With r2SCAN meta-GGA, we obtain for Na2MnNpS4 (P2/m) an energy above the ground-state hull of 30 meV per atom, a cohesive energy per atom of 4.25 eV per atom, a mass per unit volume of 4.52 g/cm³ and a heat of formation with spin-orbit effects included of -1.556 eV per atom. With r²SCAN+rVV10, we obtain for Rb2AgLuCl6 (Fm-3m) an energy above the ground-state hull of 6 meV per atom, a cohesive energy per atom of 3.88 eV per atom and a mass per unit volume of 3.88 g/cm³. With r2SCAN meta-GGA, we obtain for ordered Rb0.4K0.6F (C2/m) an energy above the ground-state hull of 41 meV per atom, a cohesive energy per atom of 3.71 eV per atom and a mass per unit volume of 3.09 g/cm³. Calculations on C24H20Mn3N10O10 (P-1) with r²SCAN+rVV10 yield an energy above the ground-state hull of 233 meV per atom, a cohesive energy per atom of 5.12 eV per atom and a mass per unit volume of 1.89 g/cm³. Calculations on La3Rb4S8Y (R-3m) with r²SCAN+rVV10 yield an energy above the ground-state hull of 8 meV per atom, a cohesive energy per atom of 4.99 eV per atom and a mass per unit volume of 3.88 g/cm³. With r²SCAN+rVV10, we obtain for C4H4O3N2 (P-1) an energy above the ground-state hull of 127 meV per atom, a cohesive energy per atom of 5.06 eV per atom and a mass per unit volume of 1.90 g/cm³. With r²SCAN+rVV10, we obtain for AsBr6Cs2Na (Fm-3m) an energy above the ground-state hull of 25 meV per atom, a cohesive energy per atom of 2.87 eV per atom and a mass per unit volume of 4.22 g/cm³. Experiment gives MnS (F-43m) a density of 3.3 g/cm³ (β, cubic, 298 K). Experiment gives MnS (Fm-3m) a cohesive energy of 773.7 kJ/mol, or 4.009 eV per atom (298.15 K, atomisation enthalpy at 298 K). Calculations on β-manganese monosulfide (F-43m) with r2SCAN meta-GGA yield an energy above the ground-state hull of 0.0 meV per atom, a cohesive energy per atom of 4.21 eV per atom and a mass per unit volume of 3.40 g/cm³.